## LiFrF2 in No. 15
r2SCAN shifted to the HSE06 gap results
long-wavelength refractive index: 1.54
high-frequency dielectric constant: 2.37
refractive index at 589 nm: 1.55
static electronic birefringence: 0.012
refractive-index anisotropy at 589 nm: 0.012
V-number: 78

## Mn4HgSeTe4 in I-4
DFT-PBEsol results
remark: not the ground state
electronic DOS in a window of about ±0.2 eV centered on the Fermi energy: 0.435 states/eV per atom
spin polarization near the Fermi level: -58.62 %
largest local spin magnetic moment μ_spin: 4.297 μB

## cubic Y2O3, complex formed by hafnium incorporated on the yttrium sublattice and nitrogen incorporated on the oxygen sublattice
DFT-HSE06 results
remark: Hf_Y–N_O(+5) may not be converged
metastable charge-state transition level (5+/4+) referenced to the VBM: 1.16 eV
metastable charge-state transition level (5+/4+) under the CBM: 4.50 eV

## NbYP2 in No. 166
PET-MAD-S 1.6 (machine-learned potential) results
lowest optical phonon frequency at Γ (imaginary shown as negative): 128.6 cm⁻¹